| Crystal | Space group | Functional | Remark | Result |
|---|---|---|---|---|
| RbFe2Br6 | C2 | r²SCAN+U+rVV10 | - | cell volume V (Z = 4) 1296 Å³; volume per atom 35.99 Å³ |
| PrAg4Zn | R3m | r2SCAN | - | unit cell volume (hexagonal axes, 18 atoms) 350.8 Å³; volume per atom 19.49 Å³ |
| NiPdTi₂ | P4mm, #99 | EAM (force field) | doubtful: it relaxed to a cell whose proportions differ from the given one's by over 8% | volume of the conventional unit cell (Z = 1) 62.07 Å³ |
| F₄O₂Rb₂Te | I4/mmm, #139 | r²SCAN+rVV10 | - | unit cell volume 321.8 Å³; number of formula units Z 2 |
| AlB₄Mg₂O | R3̄m, #166 | r2SCAN | - | unit cell volume (hexagonal axes) 459.8 Å³; number of atoms in the cell 48 |
| Fe₁₃Pb₂ | P1̄, #2 | r2SCAN | - | volume of the conventional unit cell 201.2 Å³; number of atoms in the cell 15 |
| Bi₄La₅Sb | I4/m, #87 | r²SCAN+rVV10 | - | unit cell volume (Z = 2) 720.8 Å³ |
| Ge₂N₄Sn | Pm, #6 | PBEsol | - | volume of the unit cell 189.3 Å³; number of atoms in the cell 14; volume per atom 13.52 Å³ |
| AlGaP₂ | R3m, #160 | PBE | - | unit cell volume (hexagonal axes, 12 atoms) 250.6 Å³ |
| Br₂CdCl₂Na₂ | I4/mmm, #139 | PET-OMat-S+D3(BJ) (machine-learned potential) | - | cell volume 399.5 Å³; number of formula units Z 2; volume per atom 28.54 Å³ |
| AlCu | R3̄m, #166 | EAM (force field) | - | volume of the unit cell (hexagonal axes) 77.89 Å³; number of atoms in the cell 6 |
| Cd₄GeO₈Si | P3m1, #156 | MACE-MPA-0 (machine-learned potential) | - | unit cell volume 198.1 Å³; number of formula units Z 1 |